Compound & Space group & System & Method & Remark & Result & lab value \\
\hline
Rb$_3$PaPu$_3$S$_8$ & R$\bar{3}$m, #166 & - & HSE06 hybrid DFT & - & calculated direct gap E$_g$^dir 1.62 eV & - \\
Sc2GeO5 & C2/c & - & r2SCAN meta-GGA & - & hull distance 0.0 meV per atom; atomization energy per atom 6.39 eV per atom; D$_{calc}$ 3.97 g/cm^3 & - \\
zirconium monosulfide & P4/nmm, #129 & temp. 300 K & r2SCAN meta-GGA & - & median v$_g$ of heat-carrying phonons along the κ$_{max}$ direction 2.5 km/s; median heat-carrier lifetime in the most thermally conductive direction 3.5 ps & - \\
Cu$_3$Au$_2$Ga$_2$ & C2/m, #12 & - & r2SCAN meta-GGA & - & volume-normalized absorption cross section of a small nanosphere in water (400–700 nm) 18 μm²/μm³; volume-normalized absorption cross section of a small nanosphere in water (700–1350 nm) 2.8 μm²/μm³ & - \\
bismuth orthoborate & R$\bar{3}$c, #167 & - & r²SCAN+rVV10 & - & rigidity modulus 45 GPa; E-modulus 122 GPa & - \\
CuGaTiTe3 & P21/m & - & r²SCAN+rVV10 & - & average Bader volume of Cu 14.2 Å³; average Bader volume of Ga 21.3 Å³; average Bader volume of Ti 11.1 Å³; average Bader volume of Te 33.6 Å³ & - \\
Sc$_2$Zr$_2$N$_3$ & C2/m, #12 & - & r2SCAN meta-GGA & - & ρλ product along the least favorable axis 23.3 ×10⁻¹⁶ Ω m² & - \\
SrB5O7F3 & Cmc21 & at 600 K & r2SCAN meta-GGA & - & frequency below which phonons contribute 90% of κ$_L$ 721 cm-1 & - \\
hafnium oxide (110) [Pca2$_1$]/cubic iron(110) & - & - & r²SCAN+rVV10 & this method missed its lab check & bulk static ε$_{zz}$ of the film material (z along the film normal) 20.6; bulk electronic dielectric constant of the film material normal to the interface 4.78 & - \\
MgZn$_6$Ga & Pmm2, #25 & - & r2SCAN meta-GGA & - & absolute value of eQV_zz/h at the gallium nucleus 9.93 MHz; highest pure quadrupole resonance frequency of gallium 5.05 MHz & - \\
ScAgSn & P$\bar{6}$2m, #189 & - & r²SCAN + SOC & The undoped crystal's own electrons and holes change the coefficient by 10 μV/K or more up to 10²¹ per cm³ at 300 K, up to 10²¹ at 600 K and up to 10²¹ at 900 K, and the second set's often at heavier doping and lower temperature too. Those values, of which some even have their sign reversed, hang on the overlap, and on giving electrons and holes the same relaxation time. r2SCAN can close a real gap. HSE06 gives these bands no gap & σ/τ at zero doping and T = 300 K 48 ×10¹⁸ per Ω m s; σ/τ at zero doping and T = 600 K 49 ×10¹⁸ per Ω m s; σ/τ at zero doping and T = 900 K 52 ×10¹⁸ per Ω m s & - \\
Pd$_2$Cu$_5$Ag$_2$ & C2/m, #12 & - & r2SCAN meta-GGA & - & average interband ε₂ between 800 and 2500 nm 26 & - \\
Hf$_4$AuPN$_2$ & P$\bar{6}$m2, #187 & - & r2SCAN meta-GGA & - & ρλ product along the least favorable axis 47.5 ×10⁻¹⁶ Ω m² & - \\
WMnIr$_2$ & P4/mmm, #123 & - & r2SCAN meta-GGA & - & imaginary part of the interband dielectric function at 3 eV 31; imaginary part of the interband dielectric function at 5 eV 11 & - \\
SrAg$_6$In$_2$ & P4/mmm, #123 & - & r2SCAN meta-GGA & - & volume-normalized absorption cross section of a small nanosphere in water (400–700 nm) 28 μm²/μm³; volume-normalized absorption cross section of a small nanosphere in water (700–1350 nm) 3.8 μm²/μm³ & - \\
Cs2Ag2HfS4 & C222 & at 300 K & r²SCAN+rVV10 & - & upper cut-off frequency enclosing 50% of the integrated spectral thermal conductivity κ(ω) for 100 nm grains 37 cm-1; upper cut-off frequency enclosing 90% of the integrated spectral thermal conductivity κ(ω) for 100 nm grains 94 cm-1 & - \\
Sc$_2$RhGa$_3$ & P6$_3$/mmc, #194 & - & r2SCAN meta-GGA & - & DOS at the Fermi level 0.25 per eV per atom & - \\
C$_{16}$H$_{14}$N$_2$O$_5$ & P$\bar{1}$, #2 & - & r²SCAN+rVV10 & - & hull distance 377 meV per atom; atomization energy per atom 4.98 eV per atom; D$_{calc}$ 1.53 g/cm^3 & - \\
(110)-oriented Pb$_2$CdO$_2$Cl$_2$ surface & C2/m, #12 & Cl-terminated, with PbO beneath, from the bulk band edges & r²SCAN+rVV10 & - & surface IP 6.55 eV & - \\
vanadium monoxide & Pmmn, #59 & start: r²SCAN & G0W0 from r²SCAN & - & QP gap E$_g$ from r2SCAN-based G0W0 2.40 eV; minimum spin-conserving direct band gap (r2SCAN+G0W0) 2.51 eV; energy separation between spin-up and spin-down conduction band edges from one-shot GW on r2SCAN 0.00 eV; spin splitting ΔE$_{VBM}$ (G₀W₀/r²SCAN) 0.00 eV & - \\
BiSbTe$_3$ & R3m, #160 & - & r²SCAN+rVV10 & - & r2SCAN phonon thermal conductivity in the a direction at room temperature from Boltzmann transport theory 1.85 W/m-K; lattice thermal conductivity along the b axis at room temperature (BTE, r2SCAN) 1.85 W/m-K; lattice thermal conductivity along the c axis at room temperature (BTE, r2SCAN) 0.63 W/m-K; phonon MFP at 50% of cumulative κ$_L$ at room temperature from the Boltzmann transport equation with r2SCAN 20.8 nm; isotropic average of the lattice thermal conductivity tensor at room temperature without isotopic disorder (phonon Boltzmann equation, r2SCAN meta-GGA) 1.45 W/m-K; r2SCAN BTE 4ph share of heat-carrying phonon scattering at room temperature 8.2 % & BiSbTe3 (R-3m): thermal conductivity = 0.6 W/(m K) (single crystal, in the basal plane, 298 K, lattice part, p-type), thermal conductivity = 1 W/(m K) (lattice part, p-type) \\
Hf$_2$Co$_2$Ir$_2$InAl & P$\bar{4}$m2, #115 & - & r2SCAN meta-GGA & - & rigidity modulus 86.6 GPa; E-modulus 226 GPa; ν 0.30; D$_{calc}$ 13.4 g/cm^3; bulk modulus of elasticity 190 GPa; A$_U$ 0.47 & - \\
SrZnSbF & P4/nmm & - & r²SCAN + SOC & The undoped crystal's own electrons and holes change the coefficient by 10 μV/K or more up to 10¹⁹ per cm³ at 300 K, up to 10²⁰ at 600 K and up to 10²⁰ at 900 K, and the second set's often at heavier doping and lower temperature too. Those values, of which some even have their sign reversed, hang on the gap, and on giving electrons and holes the same relaxation time. r2SCAN usually makes a gap too narrow. HSE06 gives these bands a gap of 0.35 eV & S$_{undoped}$(300 K) with DOS scattering -107 μV K⁻¹; S$_{undoped}$(600 K) with DOS scattering -113 μV K⁻¹; S$_{undoped}$(900 K) with DOS scattering -106 μV K⁻¹ & - \\
MgVO$_3$ & Cmcm, #63 & +1.6% biaxial (100) strain at constant perpendicular cell length & DFT (PBEsol) & - & lowest ω$_{opt}$(Γ) (< 0 if imaginary) 105.4 cm-1 & - \\
LiMnO4·3H2O & P63mc & - & r²SCAN+rVV10 and r²SCAN & - & Fröhlich polaron coupling constant for holes 13.0; mean LO phonon frequency ω$_{LO}$ 65 meV & - \\
Y5Co & C2/m & - & r2SCAN meta-GGA & - & Y 4d contribution to N(E$_F$) in states per eV per Y atom 0.65; Co 3d contribution to N(E$_F$) in states per eV per Co atom 0.24 & - \\
Ti$_2$Ir$_6$B & Fm$\bar{3}$m, #225 & - & BEEF-vdW & - & V/N 14.0 Å3/atom & - \\
Ba$_2$Ga$_3$Ge$_5$ & P$\bar{4}$m2, #115 & - & r2SCAN meta-GGA & metallic, and in good metals electrons carry most of the heat & Pugh's ratio B/G 2.07; longitudinal speed of sound 3.85 km/s; transverse acoustic velocity 2.08 km/s; average sound speed v$_{avg}$ 2.33 km/s; T$_{Debye}$ 243 K; minimum phonon thermal conductivity 0.55 W/m-K & - \\
Rh$_4$Pt & I4/m, #87 & - & HSE06 hybrid DFT & - & lowest ω$_{opt}$(Γ) (< 0 if imaginary) 160.0 cm-1 & - \\
CrVO2(OH)2 & P21/c & - & r²SCAN+rVV10 & - & calculated band gap E$_g$ 0.26 eV & - \\
BaMgBiF & P4/nmm, #129 & - & MN15-L & doubtful & hole effective mass m$_h$* harmonically averaged over directions 0.379 m₀ & - \\
SrZn$_5$ & Pnma, #62 & - & r2SCAN meta-GGA & - & stiffness coefficient c$_{11}$ 107 GPa; stiffness coefficient c$_{12}$ 47.6 GPa; stiffness coefficient c$_{13}$ 39.5 GPa; stiffness coefficient c$_{22}$ 108 GPa; stiffness coefficient c$_{23}$ 38.4 GPa; stiffness coefficient c$_{33}$ 101 GPa & - \\